First-principles data

| crystal | space group | theory | result |
|---|---|---|---|
| Cl4InLiMn | P21/m, no. 11 | r2SCAN+U+rVV10 | formation energy relative to the convex hull 81 meV/atom; D_calc 3.16 g/cm^3 |
| AlBa3BrS4 | Pnma, no. 62 | r2SCAN+rVV10 | formation energy relative to the convex hull 0.0 meV/atom; cohesive energy 4.95 eV per atom; D_calc 4.27 g/cm^3 |